Simulation summary

1. FeRh3Ir12 (P4/mmm): r2SCAN meta-GGA electrons per atom (filled shells, Fe 3d) 6.5, band centre from the Fermi level (filled shells, Fe 3d) -3.54 eV, electrons per atom (filled shells, Rh 4d) 8.1, band centre from the Fermi level (filled shells, Rh 4d) -3.60 eV, electrons per atom (filled shells, Ir 5d) 7.8, band centre from the Fermi level (filled shells, Ir 5d) -3.76 eV
2. tetragonal Ta₃W₄ (#139): r2SCAN meta-GGA states at the Fermi level per eV per atom of its element (Ta 5d) 0.50, states at the Fermi level per eV per atom of its element (W 5d) 0.33